DFT results

| compound | symmetry | method | unit cell volume [Å³] | number of atoms in the cell |
|---|---|---|---|---|
| Sc2TiC2 | C2/c | HSE06 | 285.9 | 20 |